Within r2SCAN+rVV10, C$_{2}$H$_{8}$I$_{6}$N$_{4}$S$_{2}$ [C2/c] is found to have an average net Bader charge per C atom of 1.08 e, an average net Bader charge per H atom of 0.47 e, an average net Bader charge per N atom of -1.30 e, an average net Bader charge per S atom of 0.02 e and an average net Bader charge per I atom of -0.13 e.
Within r2SCAN+rVV10 shifted to the HSE06 gap, Tl$_{3}$PbCl$_{5}$ [P4$_{1}$] is found to have an ordinary refractive index at 589 nm of 2.26 and an index of refraction along c at a wavelength of 589 nm of 2.28.
ScV$_{2}$O$_{6}$ [P2$_{1}$/c] was studied in r2SCAN+U, where its computed bandgap equals 0.98 eV.
Cs$_{2}$WF$_{6}$ [P$\bar{3}$m1] was studied in r2SCAN+U, where its principal component of the electric field gradient at the cesium site equals 1.11 ×10²¹ V/m², its electric field gradient asymmetry η at the cesium nucleus equals 0.00, its magnitude of the Cs quadrupole coupling constant equals 0.092 MHz, its highest Cs NQR frequency equals 0.020 MHz, its principal component of the electric field gradient at the tungsten site equals 39.7 ×10²¹ V/m² and its electric field gradient asymmetry η at the tungsten nucleus equals 0.00.
Within r2SCAN + spin-orbit coupling, CB electrons in CaY$_{2}$Te$_{4}$ [P2/m] (remark: The undoped crystal's own electrons and holes change the coefficient by 10 μV/K or more up to 10¹⁹ per cm³ at 900 K, and the second set's often at heavier doping and lower temperature too. Those values hang on the gap, and on giving electrons and holes the same relaxation time. r2SCAN usually makes a gap too narrow. HSE06 gives these bands a gap of 0.90 eV) is found to have a Seebeck coefficient at 600 K and a carrier concentration of 1e+18 cm⁻³ of -538 μV/K, a Seebeck coefficient at 600 K and a carrier concentration of 1e+19 cm⁻³ of -350 μV/K, a Seebeck coefficient at 600 K and a carrier concentration of 1e+20 cm⁻³ of -179 μV/K and a Seebeck coefficient at 600 K and a carrier concentration of 1e+21 cm⁻³ of -65 μV/K.
The Y 3d5/2 core level of 2H-YCuO$_{2}$ [P6$_{3}$/mmc] was studied in HSE06 hybrid DFT, where its electron binding energy with the valence band edge E$_{v}$ taken as zero equals 154.54 eV.
Ti$_{2}$IrPdCu$_{2}$Ga$_{2}$ [P$\bar{4}$m2] was studied in r2SCAN meta-GGA, where its incompressibility equals 177 GPa.
Within r2SCAN+rVV10, Sr2YSbO6 [P21/c] is found to have a shear modulus G of 79 GPa and an elastic modulus of 201 GPa.
BaInVF$_{6}$ [P3m1] (spins 120° spiral) was studied in HSE12, where its maximum spin magnetic moment on a single atom equals 1.539 μ_B and its energy relative to the ferromagnetically initialized solution equals 0.274 meV per V atom.
Within r2SCAN+rVV10 with HSE06 band edges, the carbon vacancy (VC) in C$_{18}$H$_{12}$Lu$_{2}$O$_{14}$ [P$\bar{1}$] (site 2i at 0.13 0.45 0.08) (remark: further charges may be stable) is found to have a zero-phonon line energy E$_{ZPL}$ for capture of an electron by the defect with charge +1 of 3.87 eV, an E$_{rel}$ (e⁻ capture at q = +1) of 0.47 eV, a mean phonon energy ħω for electron capture at q = +1 of 131 meV, a classical activation energy for non-radiative electron capture by a centre of charge +1 of 6.11 eV, a peak emission energy E$_{em}$ for electron capture at charge +1 (if radiative) of 3.40 eV and a full width at half maximum of the emission band at room temperature for electron capture at charge +1 of 0.59 eV.
Within r2SCAN+rVV10 with HSE06 band edges, a WSe$_{2}$(0001) [P6$_{3}$/mmc]/Tm$_{2}$O$_{2}$S(0001) [P$\bar{3}$m1] stack, coincidence cell 2 (remark: 4f levels left out) is found to have a VBO (film relative to the substrate) of 0.779 eV and a CBO (film relative to the substrate) of -1.94 eV.
Within r2SCAN meta-GGA, Na$_{4}$Ag$_{2}$AsP [Amm2] (at 300 K) is found to have a κ$_{L}$ ∥ a (within one 100 nm grain) of 1.4 W/m·K, a grain-interior phonon thermal conductivity parallel to b at 100 nm grain size of 0.98 W/m·K and a lattice thermal conductivity along the c axis within a single 100 nm grain of 1.0 W/m·K.
YPtAl$_{11}$ [C2/m] was studied in r2SCAN meta-GGA, where its nearest-neighbour Al–Al distance equals 2.59 Å, its distance between the nearest platinum and aluminum atoms equals 2.59 Å and its distance between the nearest yttrium and aluminum atoms equals 3.26 Å.
Within PBEsol+D3(BJ), AuS [Fm-3m] is found to have a volume of 16.8 Å3/atom.
amorphous Al1O1.29N0.14 on GaN was studied in dielectric-dependent PBE0 (remark: a learned potential made the glass), where its computed forbidden gap width of the dielectric equals 6.481 eV.
Within r2SCAN meta-GGA, CaMg$_{2}$Au$_{4}$ [I4/mmm] is found to have an unscreened Drude plasma energy of 5.54 eV, an unscreened plasma energy (minimum over polarisation directions) of 5.29 eV, a lowest plasmon energy of 8.42 eV, a plasmonic figure of merit −ε′/ε″ at 633 nm of 0.21, an α$_{s}$ (opaque sample) of 32 % and a visible light transmittance of a 10 nm film of 21 %.